DFT results

We ran WC on ordered Mg1.5Zn1.5Ga(110) (No. 63) (7.7 Å thick film) (remark: doubtful: it includes the strain energy of another functional's geometry) and found that its surface energy is 0.96 J/m2.